formula & symmetry & system & method & result \\
\hline
Ti3Au & P4/mmm & +2% biaxial strain in the (001) plane, other dimensions held & HSE & N(E) within ~0.2 eV of E$_{F}$ 0.534 states/eV per atom; Fermi-surface average of v$_{F}$ 2.900 10⁵ m/s; E$_{strain}$ 12.52 meV atom⁻¹; average of the two in-plane principal stresses (tension taken as positive) 5.701 GPa \\
SrCuNiP$_{2}$ & I-4m2 & (100) surface plane, 10.0 Å film & LDA & N(E) within ~0.2 eV of E$_{F}$ 0.362 states/eV per atom \\
Mo$_{2}$GaC MAX phase & P6$_{3}$/mmc & - & r²SCAN & N(E) within ~0.2 eV of E$_{F}$ 0.532 states/eV per atom \\
MgScIrCu & F-43m & - & HSE & N(E) within ~0.2 eV of E$_{F}$ 0.425 states/eV per atom; Fermi-surface average of v$_{F}$ 6.078 10⁵ m/s \\
Ag$_{3}$InCu$_{2}$Sn$_{2}$ & Amm2 & on the lattice of Ag3AuCu2Sn2 & GGA-PBEsol & N(E) within ~0.2 eV of E$_{F}$ 0.263 states/eV per atom \\
ZrNbGe$_{2}$Sb$_{2}$ & P4mm & - & rev-vdW-DF2 & N(E) within ~0.2 eV of E$_{F}$ 0.306 states/eV per atom \\
La$_{2}$TiZnAs$_{2}$O$_{2}$ & P-4m2 & +0.75% uniaxial strain along [100] & GGA-PBEsol & N(E) within ~0.2 eV of E$_{F}$ 0.533 states/eV per atom; E$_{strain}$ 0.446 meV atom⁻¹; uniaxial stress σ (positive in tension) 0.964 GPa \\
Nb1 Te4 W1 & No. 8 & sheet, 1L nanosheet & rev-vdW-DF2 & N(E) within ~0.2 eV of E$_{F}$ 0.712 states/eV per atom \\
TaPdHg$_{2}$ & P4/mmm & - & r²SCAN & N(E) within ~0.2 eV of E$_{F}$ 1.042 states/eV per atom; Fermi-surface average of v$_{F}$ 3.324 10⁵ m/s \\
La$_{2}$Cu$_{3}$Ge & Pmm2 & on the lattice of La2Zn3Ge & AM05 & N(E) within ~0.2 eV of E$_{F}$ 0.680 states/eV per atom \\
Br6 Rb2 W1 & Fm-3m, cubic & - & HLE17 & N(E) within ~0.2 eV of E$_{F}$ 1.388 states/eV per atom \\
LiO$_{8}$ & Cm & - & LDA & N(E) within ~0.2 eV of E$_{F}$ 0.252 states/eV per atom \\
HfNb$_{2}$In & P4/mmm & - & GGA-PBEsol & N(E) within ~0.2 eV of E$_{F}$ 0.955 states/eV per atom \\
Sc3Ru2Pt & Cmmm & on the lattice of Sc3Ru2Ni & rev-vdW-DF2 & N(E) within ~0.2 eV of E$_{F}$ 0.415 states/eV per atom \\
ordered W$_{0.5}$Mo$_{0.5}$N & P-6m2 & - & GW (G₀W₀@PBEsol) & N(E) within ~0.2 eV of E$_{F}$ 0.512 states/eV per atom; Fermi-surface average of v$_{F}$ 6.449 10⁵ m/s \\
Ni$_{5}$Al$_{3}$ & Cmmm & - & HSE & N(E) within ~0.2 eV of E$_{F}$ 0.312 states/eV per atom \\
TiPd$_{2}$Sn & I4/mmm & - & MS1 & N(E) within ~0.2 eV of E$_{F}$ 0.520 states/eV per atom; Fermi-surface average of v$_{F}$ 3.734 10⁵ m/s \\
Hf$_{2}$ZnO & Cmcm & - & HSE & N(E) within ~0.2 eV of E$_{F}$ 0.370 states/eV per atom \\
LaRuMnSi$_{2}$ & I-4m2 & - & r²SCAN & N(E) within ~0.2 eV of E$_{F}$ 0.323 states/eV per atom; degree of spin polarisation around E$_{F}$ 28.25 %; polycrystalline shear modulus in the Voigt-Reuss-Hill approximation 78.09 GPa; Young's modulus (Voigt–Reuss–Hill average) 192.6 GPa; elastic stiffness constant C$_{11}$ 221.1 GPa; elastic stiffness constant C$_{12}$ 82.80 GPa \\
Nb2Rh & Fmmm & - & GGA-PBEsol & N(E) within ~0.2 eV of E$_{F}$ 0.983 states/eV per atom; Fermi-surface average of v$_{F}$ 4.354 10⁵ m/s; polycrystalline shear modulus in the Voigt-Reuss-Hill approximation 56.63 GPa; Young's modulus (Voigt–Reuss–Hill average) 156.2 GPa; Poisson's ratio (Voigt–Reuss–Hill average) 0.379; longitudinal sound velocity v$_{l}$ (polycrystalline) 5.426 km s⁻¹ \\
In$_{3}$B$_{2}$As$_{4}$Sb & R3m & on the lattice of Ga3B2As4Sb & LDA & N(E) within ~0.2 eV of E$_{F}$ 0.128 states/eV per atom \\
Sc$_{4}$AlC$_{2}$Sb & P-6m2 & - & HSE & N(E) within ~0.2 eV of E$_{F}$ 0.214 states/eV per atom \\
ZrWV$_{2}$C$_{4}$ & C2/m & - & HSE03 & N(E) within ~0.2 eV of E$_{F}$ 0.344 states/eV per atom \\
Zr2GeC & P63/mmc & on the lattice of Zr2PbC & WC & N(E) within ~0.2 eV of E$_{F}$ 0.455 states/eV per atom \\
Zr$_{4}$AuZn$_{3}$ & P4/mmm & - & GGA-PBEsol & N(E) within ~0.2 eV of E$_{F}$ 0.635 states/eV per atom; polycrystalline shear modulus in the Voigt-Reuss-Hill approximation 35.49 GPa; Young's modulus (Voigt–Reuss–Hill average) 97.20 GPa; elastic stiffness constant C$_{11}$ 145.2 GPa; elastic stiffness constant C$_{12}$ 104.8 GPa; elastic stiffness constant C$_{13}$ 118.5 GPa \\
Sc$_{2}$PdAu & Fm-3m & - & rSCAN & N(E) within ~0.2 eV of E$_{F}$ 0.689 states/eV per atom; Fermi-surface average of v$_{F}$ 5.736 10⁵ m/s \\
Cd$_{2}$SnS$_{2}$Te & P3m1 & - & SCAN & N(E) within ~0.2 eV of E$_{F}$ 0.090 states/eV per atom \\
RuNi$_{3}$Rh$_{3}$Al & R3m & - & GGA-PBEsol & N(E) within ~0.2 eV of E$_{F}$ 1.331 states/eV per atom \\
Hf$_{5}$BN$_{4}$ & I4/m & at 3 GPa & BLYP & N(E) within ~0.2 eV of E$_{F}$ 0.266 states/eV per atom \\
B8 aluminum arsenide & - & -2% uniaxial strain along [0001] & GGA-PBEsol & N(E) within ~0.2 eV of E$_{F}$ 0.172 states/eV per atom; Fermi-surface average of v$_{F}$ 7.325 10⁵ m/s; E$_{strain}$ 1.954 meV atom⁻¹; uniaxial stress σ (positive in tension) -2.121 GPa \\
ordered V$_{2}$In$_{0.5}$Al$_{0.5}$C & P-6m2 & - & optB88-vdW & N(E) within ~0.2 eV of E$_{F}$ 0.645 states/eV per atom \\
Zr2PdZn & P4/mmm & - & GGA-PBEsol & N(E) within ~0.2 eV of E$_{F}$ 0.797 states/eV per atom; Fermi-surface average of v$_{F}$ 3.494 10⁵ m/s; polycrystalline shear modulus in the Voigt-Reuss-Hill approximation 33.02 GPa; Young's modulus (Voigt–Reuss–Hill average) 91.59 GPa; elastic stiffness constant C$_{11}$ 156.6 GPa; elastic stiffness constant C$_{12}$ 129.4 GPa \\